## monoclinic Au2Bi2CsKRb2 (space group Pm)
mBEEF results
calculated energy band gap: 0.90 eV

## triclinic C7H5LaO7S (100) surface (space group P-1), H (out of 4 H) termination above H, O, O, O, C, 3 H (out of 4 H) and LaO
r²SCAN+rVV10 results
surface formation energy: 0.46 J/m²